{"formula": "Ta2AlC", "sg": "P-3m1", "xc": "DFT (r2SCAN)", "unit cell volume (Z = 2) [Å³]": 116.2}
{"formula": "ScTh2PN2S", "sg": "R3m", "xc": "DFT (r2SCAN)", "unit-cell volume (hexagonal axes, 21 atoms) [Å³]": 410.8, "volume per atom [Å³]": 19.56}
{"formula": "Na3CuO2", "sg": "R-3c", "xc": "MACE-MPA-0 (machine-learned potential)", "cell volume V (hexagonal axes, Z = 6) [Å³]": 546.9, "volume per atom [Å³]": 15.19}
{"formula": "CdGaAsS", "sg": "R3m", "xc": "DFT (r2SCAN)", "cell volume V (hexagonal axes) [Å³]": 287.0, "number of atoms in the cell": 12, "volume per atom [Å³]": 23.92}
{"formula": "Pb2SSe", "sg": "P4/mmm", "xc": "DFT-LDA", "unit-cell volume [Å³]": 104.9, "number of formula units Z": 1}
{"formula": "Ca2Ir2ZnSi", "sg": "P4mm", "xc": "PET-MAD-S 1.6 (machine-learned potential)", "volume of the unit cell [Å³]": 125.3, "number of formula units Z": 1}
{"formula": "NiMn2TiO6", "sg": "R3", "xc": "DFT (r2SCAN)", "unit cell volume (hexagonal axes, 30 atoms) [Å³]": 299.1}
{"formula": "Mg2Pt2SnO6(OH)4", "sg": "R-3", "xc": "HSEsol", "unit-cell volume (hexagonal axes) [Å³]": 2356, "number of atoms in the cell": 171}
{"formula": "L10 NbIr", "xc": "DFT (r2SCAN)", "volume of the conventional unit cell (2 atoms) [Å³]": 31.71}
{"formula": "Sr2ZrSe4", "sg": "P21/c", "xc": "r²SCAN+rVV10", "unit-cell volume [Å³]": 1535, "number of atoms in the cell": 56}
{"formula": "Ag6TiCr2F18", "sg": "P-3m1", "xc": "PBE+U", "cell volume V (Z = 1) [Å³]": 405.0}
{"formula": "TaWN2", "sg": "Cm", "xc": "DFT (r2SCAN)", "unit cell volume (Z = 6) [Å³]": 294.1, "volume per atom [Å³]": 12.26}
{"formula": "Sr2LaScO5", "sg": "P-421m", "xc": "DFT (r2SCAN)", "volume of the unit cell (Z = 4) [Å³]": 553.3, "volume per atom [Å³]": 15.37}
{"formula": "In2PSb", "sg": "P4/mmm", "xc": "PET-OMat-S (machine-learned potential)", "conventional cell volume (4 atoms) [Å³]": 101.6}
{"formula": "In4Ga2As3PSb2", "sg": "P1", "xc": "DFT (r2SCAN)", "volume of the conventional unit cell (12 atoms) [Å³]": 336.1}
{"formula": "BaPdAg2Ga4", "sg": "R-3m", "xc": "DFT (r2SCAN)", "volume of the conventional unit cell (hexagonal axes, Z = 3) [Å³]": 496.9}